Calculated properties

GGA-PBE gives tetragonal CaLaAlO<sub>4</sub> in I4mm a unit cell volume of 172.0 Å³, a number of atoms in the cell of 14 and a volume per atom of 12.28 Å³.